Computed values

With r2SCAN with HSE06 band edges, we obtain for LiC2O2 (C2/m, #12) an n-type pinning energy below the conduction band minimum of 1.21 eV.
With r2SCAN with HSE06 band edges, we obtain for sillenite-type Bi12SiO20 an n-type pinning energy below the conduction band minimum of 0.76 eV.
With r2SCAN with HSE06 band edges, we obtain for argyrodite-type Ag7TaS6 (Pc, #7) an n-type pinning energy below the conduction band minimum of 0.43 eV.